Calculated properties

At the DFT-r2SCAN level, CsRbK₂ZnSb₂ (#160) shows a conventional cell volume (hexagonal axes, Z = 3) of 993.1 Å³.
At the DFT-r2SCAN level, V₄CoNi₃Cu₄ (#99) shows a conventional cell volume (24 atoms) of 277.2 Å³ and a volume per atom of 11.55 Å³.
At the GFN1-xTB (tight binding) level, TaW₆ (#139) shows a conventional cell volume (14 atoms) of 234.8 Å³.
At the DFT-r2SCAN level, W2GeSi3 (P4mm) shows a conventional cell volume of 82.92 Å³ and a number of formula units Z of 1.
According to r2SCAN+D4, NbTeSe (#51) has a conventional cell volume (12 atoms) of 297.7 Å³ and a volume per atom of 24.81 Å³.
At the DFT-r2SCAN level, Sc2Rh3In2 (R-3m) shows a conventional cell volume (hexagonal axes, 21 atoms) of 383.2 Å³ and a volume per atom of 18.25 Å³.
At the r2SCAN+rVV10 level, CsNaO (#129) shows a conventional cell volume of 122.7 Å³ and a number of atoms in the cell of 6.
At the MACE-MPA-0 (machine-learned potential) level, Mg₄S₂SeTe (#8) shows a conventional cell volume of 431.0 Å³, a number of formula units Z of 2 and a volume per atom of 26.94 Å³.
At the PBE+U level, Fe₂NiP₂O₈ (#14) shows a conventional cell volume of 306.3 Å³ and a number of atoms in the cell of 26.
At the r2SCAN+rVV10 level, C₂₂H₁₆N₆O₁₀Zn (#2) shows a conventional cell volume of 541.2 Å³ and a number of formula units Z of 1.
At the MACE-MPA-0 (machine-learned potential) level, Cu3SbTe4 (I-42m) shows a conventional cell volume of 461.3 Å³, a number of atoms in the cell of 16 and a volume per atom of 28.83 Å³.
According to DFT-r2SCAN, CdPdF₆ (#148) has a conventional cell volume (hexagonal axes, 24 atoms) of 324.2 Å³.
According to PBE+U, MnFeCO₄ (#62) has a conventional cell volume (28 atoms) of 322.3 Å³.
At the DFT-r2SCAN level, ZrV₄₇N₂₄ (#8) shows a conventional cell volume (144 atoms) of 1503 Å³.
At the DFT-r2SCAN level, Sr₂Cu₂Zn₁₅ (#166) shows a conventional cell volume (hexagonal axes) of 924.5 Å³, a number of atoms in the cell of 57 and a volume per atom of 16.22 Å³.
At the DFT-PBEsol level, Sc₆Bi₂SbS₃ (#12) shows a conventional cell volume of 501.1 Å³ and a number of atoms in the cell of 24.